Calculated properties

When a nitrogen substitutional on oxygen (N_O) in Ruddlesden–Popper Sn2Ba3O7 (Wyckoff site 8g, x = 0, y = 0.5, z = 0.1, growth conditions minimizing the defect's E_form) is calculated with r2SCAN with HSE06 band edges, the defect formation energy E^f for a mid-gap Fermi level is 2.90 eV. We ran r2SCAN+rVV10 with HSE06 band edges on a magnesium substitutional on terbium (Mg_Tb) in barium terbium sulfide (BaTb2S4) (#62) (4c site (0.07, 0.25, 0.39), most favorable growth conditions for this defect) (remark: further charges may be stable) and found that its defect formation energy E^f for a mid-gap Fermi level is 0.45 eV. When a lithium substitutional on zinc (Li_Zn) in α-zinc thioaluminate (growth conditions most conducive to defect formation) is calculated with r2SCAN with HSE06 band edges, the defect formation energy E^f for a mid-gap Fermi level is -0.01 eV. We ran r2SCAN+rVV10 with HSE06 band edges on antisite magnesium on the barium sublattice (Mg_Ba) in barium magnesium telluride (BaMgTe2) (#62) (growth conditions most conducive to defect formation) and found that its defect formation energy E^f for a mid-gap Fermi level is 0.58 eV. We ran r2SCAN with HSE06 band edges on a lithium substitutional on copper (Li_Cu) in chalcopyrite-type CuPN2 (chemical potentials set by the host's decomposition products) and found that its defect formation energy E^f for a mid-gap Fermi level is 0.07 eV. We ran r2SCAN+rVV10 with HSE06 band edges on antisite cesium on the cadmium sublattice (Cs_Cd) in hexagonal cesium cadmium bromide (growth conditions most conducive to defect formation) (remark: further charges may be stable) and found that its defect formation energy E^f for a mid-gap Fermi level is 1.53 eV. When a zirconium substitutional on thulium (Zr_Tm) in double perovskite NbTmBa2O6 (growth conditions most conducive to defect formation) is calculated with r2SCAN with HSE06 band edges (remark: further charges may be stable), the defect formation energy E^f for a mid-gap Fermi level is -1.79 eV. When hydrogen at an interstitial site (H_i) in ZnBa2Si2O7 (#15) (growth conditions most conducive to defect formation) is calculated with r2SCAN with HSE06 band edges, the defect formation energy E^f for a mid-gap Fermi level is 1.15 eV.